| compound | space group | case | method | remark | result |
|---|---|---|---|---|---|
| TlCu2TaS4 | Ama2 | - | r2SCAN with spin–orbit coupling | - | Seebeck coefficient Sa of the undoped material at 900 K 711 μV K⁻¹; intrinsic Seebeck coefficient along the b axis at 900 K -951 μV K⁻¹; undoped c-axis Seebeck coefficient at 900 K -354 μV K⁻¹ |
| BaAgScF₆ | P3̄1c | - | DFT-r2SCAN | - | bulk modulus K 50 GPa |
| C₁₈H₁₄F₄N₂O₂ | P1̄ | - | r2SCAN+rVV10 | - | modulus of elasticity in shear 8.0 GPa; elastic modulus (E) 21.0 GPa; ν 0.31; mass density 1.66 g/cm³; bulk modulus −V(∂P/∂V) 13.8 GPa; Ranganathan–Ostoja-Starzewski anisotropy index 11 |
| hcp Hf | P63/mmc | (11-21) surface | DFT-r2SCAN | - | surface energy 2.10 J m-2 |
| AcFeHfO₅ | C2/c | - | r2SCAN+U | - | dNN(Fe–O) 1.88 Å; dNN(Hf–O) 2.02 Å; dNN(Ac–O) 2.45 Å |
| TlAgCd₂Se₄ | Cm | - | DFT-r2SCAN | - | V/N 29.1 Å³ per atom |
| hexagonal MoTe₂ (0001) covered by cubic LaMg₂ (111) | - | - | r2SCAN+rVV10 | - | minimum distance across the interface d_min 3.19 Å; interface dipole -1.10 eV |
| monoclinic potassium hexabromostannate | - | - | r2SCAN+rVV10 | - | ratio of bulk to shear moduli (K/G) 2.63; longitudinal wave speed cL 2.45 km s⁻¹; shear wave velocity 1.23 km s⁻¹; average sound velocity 1.38 km s⁻¹; Debye temperature θD 129 K; κL,min 0.27 W/(m K) |
| LiBiCu2O4 | P4/nmm | - | DFT-HSE06 | - | calculated E_gap 2.90 eV |
| Sr3Sc2O6 | I4/mmm | interstitial O, in the growth that favours it most | r2SCAN with HSE06 band edges | further charges may be stable | formation energy (EF = Eg/2) -0.64 eV |
| TiSi₂ (010) [Fddd] covered by cubic ThSe (100) | - | - | r2SCAN+rVV10 | - | work of separation (WoS) 1.58 J m-2; minimum distance across the interface d_min 2.83 Å; junction contact potential -1.60 eV |
| Pd₆Sn₂Se | P6̄2m | - | DFT-r2SCAN | - | selenium 4p occupation number per atom 4.3; EF-referenced center of mass of the occupied Se 4p partial DOS -5.28 eV |